Simulation summary

Task: estimate the DFT-r2SCAN result for CuOZr₆ (P1̄, No. 2).
Answer: single-crystal elastic constant C44 56.5 GPa, single-crystal elastic constant C55 46.3 GPa, single-crystal elastic constant C66 47.5 GPa, single-crystal elastic constant C14 -10.2 GPa, single-crystal elastic constant C15 -7.6 GPa and single-crystal elastic constant C16 10.2 GPa

Task: estimate the r²SCAN+rVV10 result for GdMnRbS₃ (Cmcm, No. 63).
Answer: max. atomic-sphere spin moment ms 6.96 μ_B and relative energy of the lowest-lying non-altermagnetic spin structure (lowest altermagnet taken as zero) -19 meV per magnetic atom

Q: What does DFT-r2SCAN give for WMoNi4 (Pmmm)?
A: The interband contribution to ε2 at 0.5 eV is 36, the interband contribution to ε2 at 0.75 eV is 36, the interband contribution to ε2 at 1 eV is 39, the interband contribution to ε2 at 1.25 eV is 43, the interband contribution to ε2 at 1.5 eV is 38 and the interband contribution to ε2 at 2 eV is 31.

Task: estimate the DFT-r2SCAN result for P₄Ta₇ (C2/m, No. 12).
Answer: DOS(EF) (with SOC) 0.48 per eV per atom and E_coh (SOC) 6.84 eV/atom

Q: What does DFT-r2SCAN give for Bi₃O₇Ti (C222₁, No. 20)?
A: The titanium electric field gradient (Vzz) is -1.75 ×10²¹ V/m², the asymmetry parameter of the electric field gradient at Ti is 0.30, the magnitude of e²qQ/h at the Ti site is 10.4 MHz and the highest ν_NQR(Ti) is 2.21 MHz.

Q: What does r²SCAN+rVV10 give for BiCaLaTe (R3m, No. 160)?
A: The mean Ca Bader volume is 15.4 Å³, the mean La Bader volume is 24.5 Å³, the mean Bi Bader volume is 49.8 Å³ and the mean Te Bader volume is 48.5 Å³.

Task: estimate the r²SCAN+rVV10 result for Cs₂O₂SSi (C2/m, No. 12).
Answer: mean atomic volume 25.8 Å³/atom

Q: What does RS-DDH give for AuH₆LiRb₂ (I4/mmm, No. 139)?
A: The computed direct band gap is 4.728 eV.